First-principles data

MACE-MPA-0 (machine-learned potential) run on Rb2BaSrI6 [R3] finished: volume of the conventional unit cell (hexagonal axes) = 1627 Å³, number of formula units Z = 3
DFT (PBEsol) run on Li6AsP [P-6m2] finished: volume of the conventional unit cell (8 atoms) = 120.4 Å³
DFT (PBEsol) run on Os2CoGe [F-43m] finished: unit cell volume = 214.0 Å³, number of atoms in the cell = 16
r2SCAN+rVV10 run on KCuZnS2 [I-4m2] finished: volume of the conventional unit cell (Z = 2) = 195.0 Å³
BEEF-vdW run on wurtzite ZnTe [P63mc] finished: conventional cell volume (Z = 2) = 120.9 Å³, volume per atom = 30.23 Å³
DFT (r2SCAN) run on SrCaTa2O6 [Pmc2_1] finished: cell volume V = 253.0 Å³, number of atoms in the cell = 20, volume per atom = 12.65 Å³
r2SCAN+rVV10 run on OsTe16S7O56 [Pm] finished: cell volume (Z = 1) = 1148 Å³, volume per atom = 14.35 Å³
DFT (PBEsol) run on SnPb5Se6 [P-31m] finished: volume of the unit cell (12 atoms) = 340.8 Å³, volume per atom = 28.40 Å³
DFT (r2SCAN) run on TiSi2 [Fm-3m] finished: cell volume V = 209.2 Å³, number of formula units Z = 4
revPBE run on Mg2PdAl [F-43m] finished: unit cell volume (Z = 4) = 275.8 Å³
SevenNet-0 (machine-learned potential) run on Ta3NbW2 [P4/mmm] finished: conventional cell volume (6 atoms) = 104.4 Å³
DFT (PBE) run on Lu2ScInN4 [R3m] finished: cell volume (hexagonal axes) = 305.9 Å³, number of formula units Z = 3